Simulation summary

Q: What does DFT-r2SCAN give for the (100) surface of Mo5Ge3 (I4/mcm)?
A: The surface energy is 1.74 J/m².